Simulation summary

r2SCAN predicts that Bi2OF4 [#15] has a calculated gap slope with log volume of -1.17 eV and a calculated least direct gap slope with log volume of -0.87 eV.